[r²SCAN+rVV10] KGdS2 [R-3m]: unit-cell volume (hexagonal axes, 12 atoms) = 312.7 Å³, volume per atom = 26.06 Å³
[r²SCAN] Ba2Sc2O5 [C2/m]: unit-cell volume (18 atoms) = 297.7 Å³
[r²SCAN] NbW2CN2 [P3m1]: unit-cell volume (Z = 2) = 150.7 Å³, volume per atom = 12.56 Å³
[HSE06] Be2Zn3Se3Te2 [R3m]: unit-cell volume (hexagonal axes) = 686.6 Å³, number of formula units Z = 3
[rVV10] C2H9N4Se4P [Cc]: unit-cell volume = 1137 Å³, number of formula units Z = 4, volume per atom = 14.22 Å³
[LDA] Ta2W2Ru [C2/m]: unit-cell volume (10 atoms) = 157.0 Å³
[AM05] Ta2Ni4Al3Ge3 [I4/mmm]: unit-cell volume (Z = 2) = 318.9 Å³, volume per atom = 13.29 Å³
[RPBE] Ca2InNbO6 [P2_1/c]: unit-cell volume = 263.8 Å³, number of atoms in the cell = 20
[PET-MAD-S 1.6 (machine-learned potential)] BaCaMg4P4 [Cmme]: unit-cell volume = 913.4 Å³, number of formula units Z = 4, volume per atom = 22.84 Å³
[optB86b-vdW] GeS2 [P63mc]: unit-cell volume (Z = 2) = 119.0 Å³
[PBEsol] SnSi2O6 [C222]: unit-cell volume = 294.2 Å³, number of atoms in the cell = 18
[PBEsol] CaPd2As2 [I4/mmm]: unit-cell volume = 185.8 Å³, number of formula units Z = 2
[LDA] ScBiAl2O6 [I-42m]: unit-cell volume = 195.5 Å³, number of atoms in the cell = 20, volume per atom = 9.774 Å³
[r²SCAN+rVV10] CuAl4Ge4P7 [F-43m]: unit-cell volume (Z = 4) = 1310 Å³
[r²SCAN+SOC] NbPt6Sn [P4/mmm]: unit-cell volume (Z = 1) = 128.1 Å³
[PBEsol] Co2HfGe2 [I4/mmm]: unit-cell volume (10 atoms) = 139.7 Å³
[SevenNet-0 (machine-learned potential)] Cr3GeP [Cmcm]: unit-cell volume = 271.2 Å³, number of formula units Z = 4
[r²SCAN] Ca3TaN3 [Cmcm]: unit-cell volume (Z = 4) = 477.8 Å³
[r²SCAN] IrRh6Cd [P4/mmm]: unit-cell volume = 115.1 Å³, number of formula units Z = 1
[r²SCAN] GaAlP2 [P3m1]: unit-cell volume = 326.0 Å³, number of atoms in the cell = 16, volume per atom = 20.38 Å³
[PBEsol] SrVZnF6 [P312]: unit-cell volume (Z = 1) = 128.9 Å³, volume per atom = 14.32 Å³
[MACE-MPA-0 (machine-learned potential)] BaSnO2Se [P4/mmm]: unit-cell volume = 102.9 Å³, number of atoms in the cell = 5
[optB88-vdW] Y2PTe [C2/m]: unit-cell volume (Z = 2) = 207.5 Å³
[r²SCAN+U] Cu2MnCl6 [P2_1/c]: unit-cell volume = 385.7 Å³, number of atoms in the cell = 18